Computed values

Ti$_{2}$O$_{3}$ (01-12) [R-3c]/AlN (11-20) [P6$_{3}$mc] stack by r2SCAN+rVV10 (remark: this method failed a lab check: work of separation) → separation work 3.04 J/m^2
WSi$_{2}$ (110) (molybdenum disilicide structure)–TiAl (101) interface by r2SCAN+rVV10 (remark: this method failed its lab check) → ideal work of separation (W$_{sep}$) 3.77 J/m^2, adhesion work (no more than twice the surface energy of the metal) 3.77 J/m^2
HfO$_{2}$ (210) (polar orthorhombic hafnia structure)–Cu$_{3}$Au (111) interface by r2SCAN+rVV10 (remark: this method failed a lab check: a work of adhesion's change between two substrates) → ideal work of separation (W$_{sep}$) 1.11 J/m^2, adhesion work (no more than twice the surface energy of the metal) 1.11 J/m^2, Young–Dupré contact angle 108 degrees
NaErS$_{2}$ (10-14) [R-3m]/Ag$_{2}$BaS$_{2}$ (0001) [P-3m1] stack, fit 3 by r2SCAN+rVV10 → separation work 0.827 J/m^2, shortest interatomic distance across the interface 2.54 Å, dipole-induced potential shift at the interface -0.269 eV
CrN (100) [Fm-3m]/SiSe$_{2}$ (010) [Ibam] stack by r2SCAN+rVV10 → separation work 0.486 J/m^2, shortest interatomic distance across the interface 2.72 Å, dipole-induced potential shift at the interface 0.202 eV
Si$_{2}$N$_{2}$O (010) (sinoite structure)–In (101) interface by r2SCAN+rVV10 (remark: this method failed its lab check) → ideal work of separation (W$_{sep}$) 1.04 J/m^2, adhesion work (no more than twice the surface energy of the metal) 1.03 J/m^2, Young–Dupré contact angle 0 degrees
Co$_{2}$B (110) [I4/mcm]/GeTe (111) [Fm-3m] stack by r2SCAN+rVV10 (remark: this method failed a lab check: work of separation) → separation work 2.50 J/m^2
VTc (111) [Pm-3m]/TlAlF$_{4}$ (001) [P4/mmm] stack by r2SCAN+rVV10 (remark: this method failed a lab check: work of separation) → separation work 0.94 J/m^2